Simulation summary

According to r2SCAN+rVV10, an isolated sheet of Si (bilayer, parallel stacking, Si above a hollow site) has an interlayer binding energy of the bilayer of 0.908 J m⁻².